Sc$_{2}$TiC$_{2}$ (space group C2/m) by PBEsol+DMFT -> highest long-lived on-site d-electron moment in the paramagnetic (PM) phase 0.036 μ_B, largest instantaneous d-shell magnetic moment 1.519 μ_B, quasiparticle mass renormalisation 1.050
Co$_{5}$Pd (space group P$\bar{3}$m1) by PBEsol+SOC -> N(E) within ~0.2 eV of E$_{F}$ 1.146 states/eV per atom, maximum atom-resolved spin moment 1.753 μ_B, maximum absolute site-resolved orbital moment m$_{orb}$ 0.090 μ_B
FePd$_{6}$Au$_{3}$ (space group P2$_{1}$/m) by DFT (r2SCAN) -> plasma frequency 4.59 eV, rms Fermi velocity ⟨v_F²⟩^(1/2) 4.77 ×10⁵ m/s, resistivity–mean free path product (ρλ) 14.5 ×10⁻¹⁶ Ω m², minimum plasma energy ħω_p 4.32 eV, ω$_{p}$,max 4.77 eV, resistivity scaling figure of merit ρλ for the best axis 13.4 ×10⁻¹⁶ Ω m²
Pt2Mo-type VNi$_{2}$, biaxially strained by -0.8% in the (001) plane by hybrid DFT (HSE06) -> lowest zone-center optical phonon frequency (negative if imaginary) 189.5 1/cm